Calculated properties

formula & space group & functional & remark & result \\
\hline
Nb$_3$TaN$_4$ & P$\bar{6}$m2 & r2SCAN & - & volume of the conventional unit cell 85.12 Å³; number of formula units Z 1 \\
dhcp Au & - & PBEsol & - & volume of the unit cell 67.97 Å³; number of atoms in the cell 4 \\
AgGa$_2$Ge & P4/mmm & r2SCAN & doubtful: it relaxed to a cell whose proportions differ from the given one's by over 8% & volume of the unit cell (Z = 1) 71.91 Å³ \\
BiSbO3 & Pnma & r2SCAN+rVV10 & - & unit cell volume 341.4 Å³; number of atoms in the cell 20 \\
InAl2P2Sb & Cm & PET-OMAD-S (machine-learned potential) & - & unit cell volume 294.4 Å³; number of atoms in the cell 12 \\
Y2InGaO6 & R3 & MACE-MPA-0+D3(BJ) (machine-learned potential) & - & conventional cell volume (hexagonal axes) 390.7 Å³; number of atoms in the cell 30 \\
Co6Pt2FeNi & Amm2 & PBEsol & - & unit cell volume 233.3 Å³; number of atoms in the cell 20; volume per atom 11.67 Å³ \\
RbBa$_2$Bi$_2$O$_7$ & I4mm & r2SCAN & - & volume of the conventional unit cell 412.1 Å³; number of formula units Z 2; volume per atom 17.17 Å³ \\